First-principles data

- Nb2Co3Si (P63/mmc): r2SCAN volume of the unit cell 150.7 Å³, number of atoms in the cell 12
- tetragonal Ti<sub>3</sub>Pd<sub>5</sub> (P4/mmm): PBE volume of the unit cell 125.2 Å³, number of formula units Z 1
- cubic ordered Sn<sub>0.5</sub>Si<sub>0.5</sub>O<sub>2</sub> (F-43m): r2SCAN volume of the unit cell (24 atoms) 531.1 Å³, volume per atom 22.13 Å³
- YScCdAg (F-43m): vdW-DF3-opt1 volume of the unit cell 355.2 Å³, number of formula units Z 4
- Al6C3O2 (R-3m): MACE-MPA-0 (machine-learned potential) volume of the unit cell (hexagonal axes) 399.8 Å³, number of formula units Z 3
- rhombohedral Rb<sub>4</sub>Y<sub>3</sub>InO<sub>8</sub> (R-3m): r2SCAN volume of the unit cell (hexagonal axes, Z = 3) 802.1 Å³
- hexagonal Hf<sub>2</sub>B<sub>2</sub>C (P6<sub>3</sub>/mmc): r2SCAN volume of the unit cell (10 atoms) 109.5 Å³
- tetragonal Mn<sub>2</sub>RuAuSb<sub>2</sub> (P-4m2): r2SCAN volume of the unit cell (Z = 1) 121.4 Å³